Computed values

r2SCAN+rVV10 run on P21/c Pt5Se4(001) on F-43m GaN(100), fit 2 finished: d_min (film–substrate) = 1.80 Å, interfacial dipole = -2.23 eV
PET-OMAD-S (machine-learned potential) run on Ga3AlP2Sb2 in R3m, +2.4% uniaxial strain parallel to [11-20] finished: volume = 24.5 Å3/atom
hybrid DFT (HSE06) run on zinc-blende CoO in F-43m finished: magnitude of the largest Co magnetic moment within atomic spheres = 2.46 μB [observed: CoO (rock salt, Fm-3m): ordered moment = 3.8 μB (for Co)]
r2SCAN+rVV10 run on Tl8Se3Br2 in C2/m finished: volume = 33.5 Å3/atom
r2SCAN+rVV10 run on tetragonal Pd4Se(001)/hexagonal TaSi2(10-11) junction finished: work of separation = 4.32 J/m^2, d_min (film–substrate) = 2.25 Å, work function of Pd4Se minus that of TaSi2 = -0.30 eV
r2SCAN+rVV10 with HSE06 band edges run on BaAgAs in P6_3/mmc, O_As center finished: number of singly occupied orbitals in the +1 charge state = 0.00, number of singly occupied orbitals in the 0 charge state = 1, number of singly occupied orbitals in the -1 charge state = 0.00
DD-RSH-CAM run on CuScSb2S5 in Cmc2_1, V_Cu center finished: (0/-) defect level above the top of the valence band = 0.03 eV, (0/-) defect level below the bottom of the conduction band = 1.66 eV
DFT (r2SCAN) run on SrRh2Sb2 in P4/nmm finished: V_zz at the Sr nucleus = 1.01 ×10²¹ V/m², asymmetry parameter η of the Sr EFG tensor = 0.00, size of the Sr NMR quadrupolar coupling C_Q = 7.42 MHz, highest nuclear quadrupole resonance frequency of strontium = 1.24 MHz